crystal & space group & system & functional & result \\
\hline
AgCu₃Ni & Imm2, No. 44 & ε_biax = -3% in the (001) plane & EAM (force field) & lowest Γ-point phonon frequency excluding acoustic modes (imaginary reported as negative) 85.16 cm-1 \\
Bi₂NiZr₆ & P6̄2m, No. 189 & - & DFT-r2SCAN & interband contribution to ε_2 at 0.5 eV 37; interband contribution to ε_2 at 0.75 eV 34; interband contribution to ε_2 at 1 eV 30; interband contribution to ε_2 at 1.25 eV 32; interband contribution to ε_2 at 1.5 eV 29; interband contribution to ε_2 at 2 eV 20 \\